{"compound": "Si2CGe", "space_group": "P6_3mc", "method": "N12", "unit cell volume [Å³]": 115.9, "number of formula units Z": 2}
{"compound": "Hf2ZrIr6Pt3", "space_group": "C2/m", "method": "HSE", "volume of the conventional unit cell [Å³]": 369.6, "number of formula units Z": 2, "volume per atom [Å³]": 15.40}
{"compound": "Ba3Y", "space_group": "P4/mmm", "method": "PET-MAD-S 1.6 (machine-learned potential)", "volume of the conventional unit cell [Å³]": 206.5, "number of formula units Z": 1, "volume per atom [Å³]": 51.62}
{"compound": "Co2Sc3F15", "space_group": "Amm2", "method": "r2SCAN+U", "unit cell volume [Å³]": 621.2, "number of atoms in the cell": 40, "volume per atom [Å³]": 15.53}
{"compound": "C11H13BrN2O2S2", "space_group": "P-1", "method": "r2SCAN+rVV10", "unit-cell volume (62 atoms) [Å³]": 666.5}
{"compound": "Pd4Ni2Sn3", "space_group": "Amm2", "method": "r²SCAN", "unit-cell volume [Å³]": 291.0, "number of atoms in the cell": 18, "volume per atom [Å³]": 16.17}
{"compound": "CaBe2Si2", "space_group": "I4/mmm", "method": "GGA-PBE", "conventional cell volume [Å³]": 150.7, "number of atoms in the cell": 10}
{"compound": "Y16C7BiS8", "space_group": "P-1", "method": "HSE", "volume of the unit cell (Z = 1) [Å³]": 632.6, "volume per atom [Å³]": 19.77}
{"compound": "GeO2", "space_group": "Pbca", "method": "PET-OMAD-S (machine-learned potential)", "unit cell volume (Z = 8) [Å³]": 234.7}
{"compound": "TlSr2NbO6", "space_group": "P2_1/c", "method": "r²SCAN", "unit-cell volume (Z = 2) [Å³]": 279.8}
{"compound": "CdZn2S3", "space_group": "P3m1", "method": "Stillinger-Weber (force field)", "unit cell volume [Å³]": 128.1, "number of atoms in the cell": 6}
{"compound": "pyrite-type palladium(II) fluoride", "method": "GGA-PBEsol", "unit cell volume [Å³]": 146.9, "number of atoms in the cell": 12, "volume per atom [Å³]": 12.24}
{"compound": "CoPtNi2", "space_group": "C2/m", "method": "GGA-PBE", "unit cell volume [Å³]": 98.17, "number of formula units Z": 2}
{"compound": "Ru5Pt", "space_group": "P-6m2", "method": "PET-OMat-S (machine-learned potential)", "unit cell volume (Z = 1) [Å³]": 84.52}
{"compound": "Ti8IrSn2", "space_group": "Immm", "method": "r²SCAN", "conventional cell volume [Å³]": 392.3, "number of atoms in the cell": 22}
{"compound": "Ni2In3", "space_group": "P-3m1", "method": "r2SCAN+rVV10", "volume of the unit cell (5 atoms) [Å³]": 86.78}
{"compound": "IrNi5", "space_group": "Cmmm", "method": "GGA-PBEsol", "unit-cell volume (Z = 2) [Å³]": 132.8, "volume per atom [Å³]": 11.07}
{"compound": "Sn2Si3C5", "space_group": "Cm", "method": "MACE-MPA-0 (machine-learned potential)", "unit cell volume [Å³]": 252.2, "number of formula units Z": 2}
{"compound": "SrMg6In2", "space_group": "P4/mmm", "method": "r²SCAN", "unit-cell volume [Å³]": 231.2, "number of atoms in the cell": 9}
{"compound": "Pb3GeS3Se", "space_group": "R3m", "method": "r²SCAN", "volume of the unit cell (hexagonal axes) [Å³]": 615.2, "number of formula units Z": 3}
{"compound": "B3 magnesium selenide", "method": "r²SCAN", "unit-cell volume (8 atoms) [Å³]": 209.4}
{"compound": "cadmium oxide (CdO)", "space_group": "P4/nmm", "method": "rev-vdW-DF2", "cell volume [Å³]": 55.91, "number of atoms in the cell": 4}
{"compound": "AlIn5N6", "space_group": "P31m", "method": "GFN1-xTB (tight binding)", "volume of the unit cell (12 atoms) [Å³]": 197.7, "volume per atom [Å³]": 16.48}
{"compound": "WNb3SSe7", "space_group": "P3m1", "method": "rVV10", "unit-cell volume (12 atoms) [Å³]": 267.0}
{"compound": "HfMo3O6", "space_group": "P2/m", "method": "r²SCAN", "cell volume [Å³]": 738.0, "number of formula units Z": 6, "volume per atom [Å³]": 12.30}
{"compound": "V3Ta5", "space_group": "P4/mmm", "method": "PET-OMat-S (machine-learned potential)", "cell volume [Å³]": 132.2, "number of atoms in the cell": 8}
{"compound": "LiIrS2", "space_group": "P-3m1", "method": "r²SCAN", "cell volume [Å³]": 63.43, "number of atoms in the cell": 4, "volume per atom [Å³]": 15.86}
{"compound": "NaCl-type indium arsenide", "method": "r2SCAN+rVV10", "unit cell volume (8 atoms) [Å³]": 181.7}
{"compound": "Ca2NiIr4P3", "space_group": "P-4m2", "method": "r²SCAN", "unit cell volume [Å³]": 159.4, "number of atoms in the cell": 10}
{"compound": "ZnCd3SSeTe2", "space_group": "Pmm2", "method": "Stillinger-Weber (force field)", "unit cell volume [Å³]": 228.4, "number of formula units Z": 1}
{"compound": "CeNiN", "space_group": "P42/mmc", "method": "r²SCAN", "cell volume V (Z = 2) [Å³]": 93.12}
{"compound": "GaAsS4", "space_group": "I-4", "method": "GGA-PBEsol", "cell volume V (Z = 2) [Å³]": 279.1}